Simulation summary

rhombohedral Pd3PtCu3 in R-3, rhombohedral
functional: DFT (r2SCAN)
reflectance (450 nm): 58 %
reflectance (550 nm): 64 %
reflectance (633 nm): 67 %
reflectance (650 nm): 68 %

orthorhombic Au5ZnAl2 in Cmmm, orthorhombic
functional: DFT-PBEsol
lowest optical phonon at the zone centre (negative if imaginary): -30.69 cm⁻¹

cubic Pr3PtI3 in I4132, cubic
functional: r2SCAN+rVV10
states at Fermi level with spin-orbit coupling: 0.58 per eV per atom

tetragonal In2GeS in I-42d, tetragonal, electrons as charge carriers
functional: HSE06 + SOC
Seebeck coefficient at 900 K (doping 1e+18 per cm³): -270 μV/K
Seebeck coefficient at 900 K (doping 1e+19 per cm³): -129 μV/K

tetragonal TiSb2(112)/cubic ZnS(110) interface
functional: r2SCAN+rVV10 with HSE06 band edges
remark: this method failed a lab check: a barrier's change between two metals on one substrate
electron barrier: 1.42 eV
hole barrier: 1.98 eV

K3V2Br2F5 in I4/mmm
functional: r2SCAN+U
energy above hull: 39 meV/atom
density: 3.56 g/cm³

Ni5ZnTe in P4/mmm
functional: DFT (r2SCAN)
calculated band gap with spin-orbit coupling: 0.00 eV

cubic IrP3(110)/cubic La2Zr2O7(110)
functional: r2SCAN+rVV10 with HSE06 band edges
valence offset (film less substrate): 3.80 eV
conduction offset (film less substrate): -1.05 eV